DFT results

Formula  Symmetry  System  Theory  Result
Cs4PaO11C3  C2/c  -  r2SCAN  rms displacement at 298 K (Cs, a) 0.153 Å; rms displacement at 298 K (Cs, b) 0.165 Å; rms displacement at 298 K (Cs, c) 0.155 Å; rms displacement at 298 K (Pa, a) 0.120 Å; rms displacement at 298 K (Pa, b) 0.110 Å; rms displacement at 298 K (Pa, c) 0.111 Å
ZnRh2O4(110) (Fd-3m) deposited on ZrO2(110) (Fm-3m)  -  -  r2SCAN+rVV10 with HSE06 band edges  valence offset (film less substrate) 1.99 eV; conduction offset (film less substrate) -0.0735 eV
Al2Ni2NaGe2SbO12  P-1  -  r2SCAN+U  volume 12.1 Å³ per atom
PtAg3  Pm-3m  +1% uniaxial strain along [111]  AM05  density of states within about 0.2 eV of the Fermi level 0.331 states/eV per atom; mean Fermi velocity 8.521 10⁵ m/s; energy relative to the unstrained cell 0.685 meV/atom; uniaxial stress, positive in tension 1.560 GPa
InAl2As3 (indium aluminum arsenide)  Cc  (010) face  r2SCAN+rVV10  surface energy 0.84 J/m²
NiSi3P3  P2_1  -  r2SCAN  volume 15.9 Å³ per atom
InMoO6  P2_1/c  -  r2SCAN+rVV10  density 4.97 g/cm³; energy above competing phases 95 meV/atom; cohesive energy 4.78 eV/atom
KAuI2 (potassium gold iodide)  R-3m  -  r2SCAN+rVV10  energy above hull 158 meV/atom; cohesive energy 2.63 eV/atom; density 3.95 g/cm³; formation energy with spin-orbit coupling -0.689 eV/atom